Simulation summary

At the DFT (r2SCAN) level, a Heusler Ni2HfGa(111) slab (terminated by a half layer of Ga, with Ni beneath) shows a surface energy of 2.09 J/m2.

At the BEEF-vdW level, monoclinic ZrPt2S2Se4 (space group Cm) shows a mean electron mass of 0.54 m_e.